First-principles data

Ti3AlB4 (space group P63/mmc) by DFT (r2SCAN) → unit cell volume 171.2 Å³, number of formula units Z 2
C18H10Cl2 (space group #2) by r2SCAN+D3(BJ) → unit cell volume 616.1 Å³, number of atoms in the cell 60
SnSiC (space group Cm) by DFT (PBEsol) → unit cell volume 198.8 Å³, number of formula units Z 4
Pd5Ag2Sb (space group #139) by DFT (r2SCAN) → unit cell volume 258.2 Å³, number of atoms in the cell 16
NaZnSnPS (space group #160) by r2SCAN+rVV10 → unit cell volume (hexagonal axes) 339.8 Å³, number of formula units Z 3
PtNiSi (space group #119) by MACE-MPA-0 (machine-learned potential) → unit cell volume (Z = 2) 84.70 Å³, volume per atom 14.12 Å³
Ti2WN3 (space group #139) by LAK → unit cell volume 120.0 Å³, number of formula units Z 2, volume per atom 9.998 Å³
W3N4 (space group R-3m) by r2SCAN+rVV10 → unit cell volume (hexagonal axes) 226.6 Å³, number of formula units Z 3, volume per atom 10.79 Å³